Calculated properties

Formula	Symmetry	Theory	Result
Hf$_2$Ni$_9$Al	#123	r²SCAN	plasma frequency 2.42 eV; rms Fermi velocity ⟨v_F²⟩^(1/2) 2.61 ×10⁵ m/s; electrical resistivity times electron MFP 32.7 ×10⁻¹⁶ Ω m²; lowest plasma frequency ω$_p$ 2.17 eV; max. plasma freq. 2.53 eV; ρ$_{0λ}$ along the best axis 29.2 ×10⁻¹⁶ Ω m²
V4W5Mo2	C2/m	r²SCAN	plasma frequency 5.74 eV; rms Fermi velocity ⟨v_F²⟩^(1/2) 6.21 ×10⁵ m/s; electrical resistivity times electron MFP 10.1 ×10⁻¹⁶ Ω m²; lowest plasma frequency ω$_p$ 4.88 eV; max. plasma freq. 6.74 eV; ρ$_{0λ}$ along the best axis 7.67 ×10⁻¹⁶ Ω m²
FrPbSb	#12	r²SCAN+rVV10	plasma frequency 1.08 eV; rms Fermi velocity ⟨v_F²⟩^(1/2) 3.88 ×10⁵ m/s; electrical resistivity times electron MFP 182 ×10⁻¹⁶ Ω m²; lowest plasma frequency ω$_p$ 0.62 eV; max. plasma freq. 1.33 eV; ρ$_{0λ}$ along the best axis 125 ×10⁻¹⁶ Ω m²
Ba$_2$Pd$_6$ZnGa	#12	r²SCAN	plasma frequency 3.63 eV; rms Fermi velocity ⟨v_F²⟩^(1/2) 6.14 ×10⁵ m/s; electrical resistivity times electron MFP 23.4 ×10⁻¹⁶ Ω m²; lowest plasma frequency ω$_p$ 3.16 eV; max. plasma freq. 4.04 eV; ρ$_{0λ}$ along the best axis 18.9 ×10⁻¹⁶ Ω m²
ScHf$_2$TiN$_4$	#10	r²SCAN	plasma frequency 5.09 eV; rms Fermi velocity ⟨v_F²⟩^(1/2) 5.98 ×10⁵ m/s; electrical resistivity times electron MFP 12.4 ×10⁻¹⁶ Ω m²; lowest plasma frequency ω$_p$ 4.29 eV; max. plasma freq. 5.60 eV; ρ$_{0λ}$ along the best axis 11.1 ×10⁻¹⁶ Ω m²
La$_4$RhPS$_2$	#10	r²SCAN+rVV10	plasma frequency 2.33 eV; rms Fermi velocity ⟨v_F²⟩^(1/2) 2.65 ×10⁵ m/s; electrical resistivity times electron MFP 26.0 ×10⁻¹⁶ Ω m²; lowest plasma frequency ω$_p$ 1.50 eV; max. plasma freq. 3.11 eV; ρ$_{0λ}$ along the best axis 15.3 ×10⁻¹⁶ Ω m²
Ca$_2$Pt$_4$CuSb$_3$	#115	r²SCAN	plasma frequency 4.26 eV; rms Fermi velocity ⟨v_F²⟩^(1/2) 6.11 ×10⁵ m/s; electrical resistivity times electron MFP 17.2 ×10⁻¹⁶ Ω m²; lowest plasma frequency ω$_p$ 3.29 eV; max. plasma freq. 4.66 eV; ρ$_{0λ}$ along the best axis 14.4 ×10⁻¹⁶ Ω m²
Ag$_2$PdSn	#216	r²SCAN	plasma frequency 7.43 eV; rms Fermi velocity ⟨v_F²⟩^(1/2) 10.9 ×10⁵ m/s; electrical resistivity times electron MFP 9.73 ×10⁻¹⁶ Ω m²
Co$_3$Pd	#139	r²SCAN	plasma frequency 6.67 eV; rms Fermi velocity ⟨v_F²⟩^(1/2) 5.87 ×10⁵ m/s; electrical resistivity times electron MFP 8.15 ×10⁻¹⁶ Ω m²; lowest plasma frequency ω$_p$ 6.55 eV; max. plasma freq. 6.92 eV; ρ$_{0λ}$ along the best axis 7.84 ×10⁻¹⁶ Ω m²
Sr3Au2Al4	C2/m	r²SCAN	plasma frequency 3.28 eV; rms Fermi velocity ⟨v_F²⟩^(1/2) 4.75 ×10⁵ m/s; electrical resistivity times electron MFP 23.8 ×10⁻¹⁶ Ω m²; lowest plasma frequency ω$_p$ 2.22 eV; max. plasma freq. 4.30 eV; ρ$_{0λ}$ along the best axis 14.7 ×10⁻¹⁶ Ω m²
MnCr$_2$VO$_8$	#65	r²SCAN+U	plasma frequency 1.77 eV; rms Fermi velocity ⟨v_F²⟩^(1/2) 2.55 ×10⁵ m/s; electrical resistivity times electron MFP 41.7 ×10⁻¹⁶ Ω m²; lowest plasma frequency ω$_p$ 1.46 eV; max. plasma freq. 1.98 eV; ρ$_{0λ}$ along the best axis 35.4 ×10⁻¹⁶ Ω m²
CaYbZn$_4$	#44	r²SCAN	plasma frequency 3.84 eV; rms Fermi velocity ⟨v_F²⟩^(1/2) 4.29 ×10⁵ m/s; electrical resistivity times electron MFP 15.4 ×10⁻¹⁶ Ω m²; lowest plasma frequency ω$_p$ 3.57 eV; max. plasma freq. 4.33 eV; ρ$_{0λ}$ along the best axis 13.1 ×10⁻¹⁶ Ω m²
Zr2TlC	P63/mmc	r²SCAN	plasma frequency 3.89 eV; rms Fermi velocity ⟨v_F²⟩^(1/2) 6.17 ×10⁵ m/s; electrical resistivity times electron MFP 21.3 ×10⁻¹⁶ Ω m²; lowest plasma frequency ω$_p$ 1.78 eV; max. plasma freq. 4.59 eV; ρ$_{0λ}$ along the best axis 15.8 ×10⁻¹⁶ Ω m²
Ca$_2$Au$_3$Ga$_2$	#12	r²SCAN	plasma frequency 4.57 eV; rms Fermi velocity ⟨v_F²⟩^(1/2) 6.08 ×10⁵ m/s; electrical resistivity times electron MFP 15.7 ×10⁻¹⁶ Ω m²; lowest plasma frequency ω$_p$ 3.28 eV; max. plasma freq. 5.48 eV; ρ$_{0λ}$ along the best axis 11.4 ×10⁻¹⁶ Ω m²
Mg$_3$PdAg$_2$	#164	r²SCAN	plasma frequency 7.80 eV; rms Fermi velocity ⟨v_F²⟩^(1/2) 11.4 ×10⁵ m/s; electrical resistivity times electron MFP 9.49 ×10⁻¹⁶ Ω m²; lowest plasma frequency ω$_p$ 7.61 eV; max. plasma freq. 7.89 eV; ρ$_{0λ}$ along the best axis 9.27 ×10⁻¹⁶ Ω m²
Ti$_3$TaS$_8$	#166	r²SCAN+rVV10	plasma frequency 2.64 eV; rms Fermi velocity ⟨v_F²⟩^(1/2) 3.70 ×10⁵ m/s; electrical resistivity times electron MFP 27.8 ×10⁻¹⁶ Ω m²; lowest plasma frequency ω$_p$ 1.32 eV; max. plasma freq. 3.09 eV; ρ$_{0λ}$ along the best axis 20.7 ×10⁻¹⁶ Ω m²
PdZn$_{15}$	#187	r²SCAN	plasma frequency 6.86 eV; rms Fermi velocity ⟨v_F²⟩^(1/2) 12.3 ×10⁵ m/s; electrical resistivity times electron MFP 13.4 ×10⁻¹⁶ Ω m²; lowest plasma frequency ω$_p$ 6.82 eV; max. plasma freq. 6.96 eV; ρ$_{0λ}$ along the best axis 13.2 ×10⁻¹⁶ Ω m²
cubic BaFeO$_3$	#221	r²SCAN+U	plasma frequency 3.18 eV; rms Fermi velocity ⟨v_F²⟩^(1/2) 5.58 ×10⁵ m/s; electrical resistivity times electron MFP 29.9 ×10⁻¹⁶ Ω m²; current spin polarisation P 100 %
Ru$_2$AlSi	#123	r²SCAN	plasma frequency 6.65 eV; rms Fermi velocity ⟨v_F²⟩^(1/2) 7.27 ×10⁵ m/s; electrical resistivity times electron MFP 9.60 ×10⁻¹⁶ Ω m²; lowest plasma frequency ω$_p$ 6.36 eV; max. plasma freq. 6.79 eV; ρ$_{0λ}$ along the best axis 9.25 ×10⁻¹⁶ Ω m²
Ti$_2$PdZn$_5$	#139	r²SCAN	plasma frequency 4.77 eV; rms Fermi velocity ⟨v_F²⟩^(1/2) 6.02 ×10⁵ m/s; electrical resistivity times electron MFP 13.9 ×10⁻¹⁶ Ω m²; lowest plasma frequency ω$_p$ 3.13 eV; max. plasma freq. 5.41 eV; ρ$_{0λ}$ along the best axis 10.8 ×10⁻¹⁶ Ω m²
SrPt$_3$In$_3$	#59	r²SCAN	plasma frequency 4.68 eV; rms Fermi velocity ⟨v_F²⟩^(1/2) 6.28 ×10⁵ m/s; electrical resistivity times electron MFP 15.2 ×10⁻¹⁶ Ω m²; lowest plasma frequency ω$_p$ 3.34 eV; max. plasma freq. 5.65 eV; ρ$_{0λ}$ along the best axis 10.6 ×10⁻¹⁶ Ω m²
Ta$_2$WSe$_2$S$_4$	#156	r²SCAN+rVV10	plasma frequency 1.91 eV; rms Fermi velocity ⟨v_F²⟩^(1/2) 2.55 ×10⁵ m/s; electrical resistivity times electron MFP 38.9 ×10⁻¹⁶ Ω m²; lowest plasma frequency ω$_p$ 0.50 eV; max. plasma freq. 2.31 eV; ρ$_{0λ}$ along the best axis 26.8 ×10⁻¹⁶ Ω m²
Sr5Au2Ge2	Cmce	r²SCAN	plasma frequency 1.61 eV; rms Fermi velocity ⟨v_F²⟩^(1/2) 2.26 ×10⁵ m/s; electrical resistivity times electron MFP 46.3 ×10⁻¹⁶ Ω m²; lowest plasma frequency ω$_p$ 1.53 eV; max. plasma freq. 1.72 eV; ρ$_{0λ}$ along the best axis 42.2 ×10⁻¹⁶ Ω m²
MgAg$_4$Zn$_2$Ga$_2$	#12	r²SCAN	plasma frequency 6.44 eV; rms Fermi velocity ⟨v_F²⟩^(1/2) 9.98 ×10⁵ m/s; electrical resistivity times electron MFP 12.5 ×10⁻¹⁶ Ω m²; lowest plasma frequency ω$_p$ 5.80 eV; max. plasma freq. 6.87 eV; ρ$_{0λ}$ along the best axis 10.9 ×10⁻¹⁶ Ω m²